Calculated properties

formula, space group, functional, result
cubic TiCu3LiS4, P-43m, HSE06, volume of the conventional unit cell (Z = 1) 168.1 Å³
cubic ordered Hf0.5Ti0.5W2, F-43m, SevenNet-l3i5 (machine-learned potential), volume of the conventional unit cell 432.4 Å³; number of atoms in the cell 24; volume per atom 18.02 Å³
rhombohedral ordered Hg0.2Cd0.8Se, R3m, r²SCAN+D4, volume of the conventional unit cell (hexagonal axes) 859.5 Å³; number of atoms in the cell 30
tetragonal Au4TaMg3, P4/mmm, r2SCAN, volume of the conventional unit cell (8 atoms) 138.8 Å³
In2Ga3N3As2, Cm, PBEsol, volume of the conventional unit cell (Z = 2) 334.8 Å³; volume per atom 16.74 Å³
wurtz-stannite CdLi2GeO4, -, r2SCAN, volume of the conventional unit cell (16 atoms) 185.6 Å³
orthorhombic TiHfCo4Si4, Cmmm, HSE06, volume of the conventional unit cell 253.7 Å³; number of formula units Z 2
orthorhombic Al2In4B2SbAs7, Amm2, PBEsol, volume of the conventional unit cell 762.0 Å³; number of formula units Z 2
orthorhombic ordered In0.3Al0.7Sb, C222, r²SCAN+rVV10, volume of the conventional unit cell (40 atoms) 1227 Å³; volume per atom 30.67 Å³
monoclinic Ti2V2Si3Sn, Pm, PBE, volume of the conventional unit cell 124.1 Å³; number of formula units Z 1
rhombohedral CsICl6, R-3, PBEsol, volume of the conventional unit cell (hexagonal axes) 735.2 Å³; number of atoms in the cell 24
fluorite CdF2, Fm-3m, r2SCAN, volume of the conventional unit cell 156.5 Å³; number of atoms in the cell 12; volume per atom 13.04 Å³
monoclinic CoY2Ca, C2/m, r2SCAN, volume of the conventional unit cell 465.8 Å³; number of formula units Z 4
tetragonal CaSrBa2Te4, I4/mmm, MS-B86bl, volume of the conventional unit cell 655.6 Å³; number of atoms in the cell 16; volume per atom 40.97 Å³
cubic GaNiMnMg, F-43m, r2SCAN, volume of the conventional unit cell (Z = 4) 223.8 Å³; volume per atom 13.99 Å³
Pd4PtSnP, P4/mmm, r2SCAN, volume of the conventional unit cell (Z = 1) 109.8 Å³